DFT results

Compound; Symmetry; Theory; Remark; Total magnetic moment per formula unit [μB]
MnSnSe4; P2/m; r2SCAN+rVV10; -; 0.00
SrPb2P2; P6_3/mmc; r2SCAN+rVV10; -; 0.00
FeAu3As; I4/mmm; r2SCAN+rVV10; -; 0.00
Sr2ScZrO6; P21/c; r²SCAN; -; 1.0
Cu3Fe2VO6; P-3m1; PBE+U; -; 0.00
Cs2SeBr2Cl4; I4/mmm; r2SCAN+rVV10; -; 0.00
magnetite (Fe3O4); Fd-3m; optB88-vdW; -; 4.00
GeI2Br; C2/m; r2SCAN+rVV10; -; 0.00
MnCo4; I4/m; HISS; another spin order may be lower; 11.42
Ta4Fe3; P6/mmm; r²SCAN; -; 4.82
Sn2SeBr2; P-3m1; r2SCAN+rVV10; -; 0.00
UCu2Sn2; P4/nmm; PBEsol+SOC; other calculations of this phase find no net moment; 2.11
C12H8CoN10; C2/m; r2SCAN+rVV10; -; 1.00
Cr2ZrS4; C2/m; HSE06; -; 6.46
Zn5Ga10Se12S8; I-42m; r2SCAN+rVV10; -; 0.00
CdCo7O8; Cm; PBE+U; another spin order may be lower; 2.99
CoPtO3; R-3; r2SCAN+U; -; 0.00
TiV2C3; P2_1/m; PBEsol; -; 0.00
ZrMnAs; I4/mmm; r²SCAN; -; 0.00
Pd8SiSe15O40; P1; HSE06+D3; -; 0.00
YNiTe; P4/nmm; PBE; -; 0.00
barium indium tantalate; Fm-3m; r²SCAN; -; 0.00
ZrFe5; F-43m; r²SCAN; -; 11.72
W2B3; Cmcm; r²SCAN; -; 0.00